Ni$_{3}$Pd$_{2}$PtCo$_{4}$ (space group P4mm)
functional: DFT-r2SCAN
cell volume (Z = 1): 121.7 Å³

alpha-VSr$_{2}$O$_{4}$ (space group I4/mmm)
functional: PET-OMat-S (machine-learned potential)
cell volume: 194.0 Å³
number of formula units Z: 2
volume per atom: 13.85 Å³

fcc niobium
functional: vdW-DF-cx
cell volume: 73.04 Å³
number of atoms in the cell: 4
volume per atom: 18.26 Å³

ordered Cs$_{0.5}$Na$_{0.5}$InTe$_{2}$ (space group P4/nbm)
functional: r2SCAN+rVV10
cell volume (16 atoms): 562.2 Å³

KCaSiO3(OH) (space group P21)
functional: r2SCAN+rVV10
cell volume: 200.2 Å³
number of atoms in the cell: 16

Cu$_{6}$SbSn (space group P$\bar{6}$m2)
functional: HISS
cell volume: 115.8 Å³
number of formula units Z: 1
volume per atom: 14.47 Å³

La2LuScO6 (space group P21/c)
functional: DFT-r2SCAN
cell volume (20 atoms): 279.6 Å³

rock-salt rubidium iodide (space group Fm$\bar{3}$m)
functional: vdW-DF2
cell volume: 417.7 Å³
number of atoms in the cell: 8
volume per atom: 52.21 Å³